Calculated properties

formula	space group	theory	unit cell volume (16 atoms) [Å³]
CsPSe2	C2/m	HSE	671.4